Simulation summary

At the r2SCAN with HSE06's shift level, a-Ta0.58Y0.37Hf0.05Ox (remark: a learned potential made the glass) shows a calculated E_g (Tauc) of 4.996 eV and a refractive index at a wavelength of 633 nm of 2.049.
According to r2SCAN with HSE06's shift, a-Hf0.6La0.21Si0.1Zr0.09Ox (remark: a learned potential made the glass) has a calculated E_g (Tauc) of 5.548 eV and a refractive index at a wavelength of 633 nm of 2.011.
According to r2SCAN with HSE06's shift, a-AlHfOx (Al:Hf = 93:7) (remark: a learned potential made the glass) has a calculated E_g (Tauc) of 5.892 eV and a refractive index at a wavelength of 633 nm of 1.719.
At the r2SCAN with HSE06's shift level, amorphous B64Si31Sr5 oxide (remark: a learned potential made the glass) shows a calculated E_g (Tauc) of 7.623 eV and a refractive index at a wavelength of 633 nm of 1.482.
At the r2SCAN with HSE06's shift level, a-Ti0.59La0.41Ox (remark: a learned potential made the glass) shows a calculated E_g (Tauc) of 4.460 eV and a refractive index at a wavelength of 633 nm of 2.191.
According to r2SCAN with HSE06's shift, amorphous Hf79Zr21 oxide (remark: a learned potential made the glass) has a calculated E_g (Tauc) of 5.304 eV and a refractive index at a wavelength of 633 nm of 2.108.
According to r2SCAN with HSE06's shift, a-Si-Zr-O-N (cation ratio Si:Zr = 81:19, N/(N+O) = 0.64) (remark: a learned potential made the glass) has a calculated E_g (Tauc) of 3.663 eV and a refractive index at a wavelength of 633 nm of 2.002.
At the r2SCAN with HSE06's shift level, a-Ge–Sb–Se (12 at.% Ge, 34 at.% Sb and 54 at.% Se) (remark: a learned potential made the glass; this method failed a lab check: Tauc gap, between like materials) shows a calculated E_g (Tauc) of 1.118 eV.